At the r2SCAN with HSE06 band edges level, Mn substituting for Zn in monoclinic SrZn2(AsO4)2 [#14] (4e site (0.43, 0.07, 0.72)) (remark: further charges may be stable) shows a FWHM at 300 K of the luminescence from electron capture by a centre of charge +2 of 0.79 eV.

At the r2SCAN with HSE06 band edges level, Mg on Ga's site in Y3Ga5O12 [Ia-3d] (site 16a at 0 0 0) (remark: further charges may be stable) shows a FWHM at 300 K of the luminescence from electron capture by a centre of charge 0 of 0.66 eV.

At the r2SCAN with HSE06 band edges level, As vacancy in ZnSnAsP [I212121] (remark: further charges may be stable) shows an emission bandwidth at 300 K for hole capture by a center of charge -1 of 0.22 eV.

According to r2SCAN+rVV10 with HSE06 band edges, Li substituting for Sr in orthorhombic Sr2GeSe4 [#40] (4b site (0.25, 0.19, 0.45)) (remark: further charges may be stable) has a FWHM at 300 K of the luminescence from electron capture by a centre of charge 0 of 0.40 eV.

According to r2SCAN with HSE06 band edges, interstitial Li in monazite-type BiPO4 [P21/c] (remark: further charges may be stable) has an emission bandwidth at 300 K for hole capture by a center of charge 0 of 0.73 eV.

According to r2SCAN+rVV10 with HSE06 band edges, Zn vacancy in BaCaZnP2 [Cmc21] (remark: further charges may be stable) has a FWHM at 300 K of the luminescence from electron capture by a centre of charge +4 of 0.30 eV.

According to r2SCAN+rVV10 with HSE06 band edges, Sn on In's site in LiMg2InSe4 [Pmn21] has an emission bandwidth at 300 K for hole capture by a center of charge 0 of 0.40 eV.

At the r2SCAN with HSE06 band edges level, Ca on Zn's site in Ca3Zn3Te2O12 [Ia-3d] shows a FWHM at 300 K of the luminescence from electron capture by a centre of charge +1 of 0.67 eV.

According to r2SCAN with HSE06 band edges, Ta substituting for Ti in monoclinic BaTi2F10 [#15] (remark: further charges may be stable; Its formation energy is below zero at every Fermi level, so either the crystal takes up this defect in bulk, or a competing phase that would limit it isn't listed) has an emission bandwidth at 300 K for hole capture by a center of charge 0 of 0.74 eV.

According to r2SCAN with HSE06 band edges, a missing Ge atom in skutterudite Rh2Ge3Se3 (on the 18f position with (x, y, z) = (0.01, 0.17, 0.84)) (remark: further charges may be stable) has a FWHM at 300 K of the luminescence from electron capture by a centre of charge -1 of 0.18 eV.

At the r2SCAN with HSE06 band edges level, Si substituting for As in tetragonal Ta4Co5As5 [#82] (Wyckoff site 8g, x = 0.09, y = 0.21, z = 0.75) (remark: further charges may be stable) shows a FWHM at 300 K of the luminescence from electron capture by a centre of charge 0 of 0.30 eV.

At the r2SCAN+rVV10 with HSE06 band edges level, a missing Se atom in tetragonal Zn2SnSe4 [#82] shows a FWHM at 300 K of the luminescence from electron capture by a centre of charge +1 of 0.40 eV.

At the r2SCAN+rVV10 with HSE06 band edges level, a missing As atom in orthorhombic BaCaMgAsP [#36] (remark: further charges may be stable) shows a FWHM at 300 K of the luminescence from electron capture by a centre of charge +2 of 0.29 eV.

At the r2SCAN with HSE06 band edges level, interstitial Mg in monoclinic HfO2 [P21/c] (remark: further charges may be stable) shows an emission bandwidth at 300 K for hole capture by a center of charge +1 of 0.62 eV.

According to DD-RSH-CAM, Be substituting for In in rhombohedral ZnInGaO4 [#160] has a FWHM at 300 K of the luminescence from electron capture by a centre of charge 0 of 0.70 eV.

According to r2SCAN+rVV10 with HSE06 band edges, S substituting for Cl in triclinic CdCON2H4Cl2 [#2] (site multiplicity 2, Wyckoff letter i, coordinates 0.19, 0.69, 0.99) has a FWHM at 300 K of the luminescence from electron capture by a centre of charge 0 of 0.57 eV.